Simulation summary

Formula & Symmetry & Functional & Remark & Result \\
\hline
SnPbTi$_2$O$_6$ & I4mm & r²SCAN & doubtful: two programs disagree under PBEsol & coefficient of linear expansion at 300 K averaged over the three principal axes 7.955 10⁻⁶/K; heat-capacity-weighted average of the mode Grüneisen parameters at 300 K 0.469 \\
SnHfO3 & R3m & GGA-PBEsol & doubtful: two programs disagree under PBEsol & coefficient of linear expansion at 300 K averaged over the three principal axes 1.622 10⁻⁶/K \\
strontium pyroniobate & C2/m & GGA-PBEsol & doubtful & coefficient of linear expansion at 300 K averaged over the three principal axes 4.397 10⁻⁶/K \\